Simulation summary

CuInTe2 (space group R3m) was studied in r2SCAN, where its conventional cell volume (hexagonal axes, Z = 3) equals 363.4 Å³.
LiSrV2O6 (space group Cmmm) was studied in PBE+U, where its cell volume (20 atoms) equals 222.4 Å³ and its volume per atom equals 11.12 Å³.
Mo3C2P (space group R32) was studied in PBEsol, where its unit-cell volume (hexagonal axes) equals 208.5 Å³ and its number of formula units Z equals 3.
Within r2SCAN, Cu4In3Sn (space group Pmm2) is found to have a conventional cell volume of 141.3 Å³ and a number of formula units Z of 1.
N4 Nb3 Ta1 (space group P-6m2) was studied in r2SCAN, where its unit cell volume (8 atoms) equals 86.72 Å³.
Cl4 S3 Sc4 Se1 (space group Fmm2) was studied in rVV10, where its volume of the conventional unit cell (Z = 4) equals 1135 Å³ and its volume per atom equals 23.65 Å³.
Within MACE-MPA-0 (machine-learned potential), scandium aluminate (space group R3c) is found to have a unit-cell volume (hexagonal axes) of 300.6 Å³ and a number of atoms in the cell of 30.
F1 O5 Pb1 Se1 V1 (space group Pbca) was studied in SCAN, where its unit cell volume (Z = 8) equals 1032 Å³.
Within r2SCAN+rVV10, Bi1 O6 Pb1 Y1 Zr1 (space group R3) is found to have a unit cell volume (hexagonal axes, Z = 3) of 449.1 Å³.
Within PBEsol, Cd1 Mg1 Se1 Te1 (space group R3m) is found to have a unit cell volume (hexagonal axes, 12 atoms) of 363.0 Å³ and a volume per atom of 30.25 Å³.
Be1 N2 W1 (space group P63mc) was studied in r2SCAN, where its unit cell volume (Z = 2) equals 70.88 Å³.
Within WC, Hg1 K1 Rb1 Te1 (space group F-43m) is found to have a unit-cell volume (Z = 4) of 576.8 Å³.
Within PBEsol, Fe1 In1 Nb1 Ru1 (space group F-43m) is found to have a unit cell volume of 237.8 Å³ and a number of formula units Z of 4.
D023 titanium trialuminide (space group I4/mmm) was studied in PET-OMat-S (machine-learned potential), where its unit cell volume equals 252.9 Å³ and its number of formula units Z equals 4.
Within HSE06+D3, tellurium disulfide (space group C2) is found to have a volume of the unit cell of 177.2 Å³ and a number of atoms in the cell of 6.
Within HISS, Ba3EuTi4O10 (space group I4/mmm) is found to have a unit-cell volume (Z = 2) of 501.5 Å³.
TlCu2O2(SeO4)2 (space group C2/m) was studied in r2SCAN, where its cell volume equals 448.2 Å³ and its number of formula units Z equals 2.
Within r2SCAN+rVV10, TiSnF8 (space group Amm2) is found to have a unit cell volume (20 atoms) of 250.0 Å³ and a volume per atom of 12.50 Å³.
NbC (space group P63/mmc) was studied in r2SCAN, where its cell volume V equals 44.88 Å³ and its number of atoms in the cell equals 4.
Within PET-OMat-S (machine-learned potential), Ga3 In1 P4 (space group Pmm2) is found to have a conventional cell volume (8 atoms) of 177.3 Å³.
Within PET-OMat-S (machine-learned potential), Al1 Ga1 N1 Sb1 (space group Pmc21) is found to have a cell volume V (8 atoms) of 150.5 Å³.
Ta2Mo11As4 (space group C2/m) was studied in r2SCAN, where its unit-cell volume equals 562.4 Å³ and its number of atoms in the cell equals 34.
Within r2SCAN-L, Zn2AlNO2 (space group Cmc21) is found to have a cell volume V (Z = 4) of 273.4 Å³.
Within MACE-MPA-0 (machine-learned potential), Cu1 N2 Rb1 Sc1 (space group P-4m2) is found to have a unit-cell volume of 96.60 Å³, a number of atoms in the cell of 5 and a volume per atom of 19.32 Å³.